crystal  symmetry  method  square root of the a-axis mean-square displacement of Sr at 298 K [Å]  root-mean-square displacement of strontium atoms along b at 298 K [Å]  square root of the c-axis mean-square displacement (MSD) of Sr at 298 K [Å]  square root of the a-axis mean-square displacement of Cu at 298 K [Å]  root-mean-square displacement of copper atoms along b at 298 K [Å]  square root of the c-axis mean-square displacement (MSD) of Cu at 298 K [Å]
orthorhombic CuSr2F6  Cmce  DFT (r2SCAN)  0.090  0.085  0.085  0.081  0.102  0.102